First-principles data

Crystal, Symmetry, Case, Theory, Result
VMoPt4, Pmmm, -, r2SCAN, C11 487 GPa; C12 197 GPa; C13 113 GPa; C22 410 GPa; C23 222 GPa; C33 465 GPa
VNbO₄, "P6̄m2, No. 187", "neutral Nb on the vanadium site (Nb_V), 24-atom cell", HSE06+D3(BJ), density of states N(E) averaged over approximately EF ± 0.4 eV 0.154 states/eV per atom; spin polarisation near the Fermi level -34.41 %; total magnetization of the cell 7.827 μB; largest local magnetic moment (spin contribution) 1.122 μB